formula; symmetry; method; theoretical excess of the least direct gap over the band gap in TASK [eV]
Ra3Ge2Si2Se; I4cm; TASK; 0.00
KLiTiF6; P312; TASK; 0.01
GeSi7; P-43m; TASK; 0.00
Ca5Ga6O14; Cmc2_1; TASK; 0.00